First-principles data

crystal, symmetry, functional, result
Zn₄Au₄Cu, I4/mmm, DFT (r2SCAN), Zn quadrupolar coupling constant C_Q (absolute value) 7.00 MHz; highest Zn NQR frequency 2.09 MHz
PtRb₂I₄Cl₂, C2/m, r2SCAN+rVV10, I quadrupolar coupling constant C_Q (absolute value) 1349 MHz; highest I NQR frequency 405 MHz; chlorine electric field gradient (V_zz) 26.7 ×10²¹ V/m²; electric field gradient asymmetry η at the chlorine nucleus 0.01; Cl quadrupolar coupling constant C_Q (absolute value) 52.7 MHz; highest Cl NQR frequency 26.4 MHz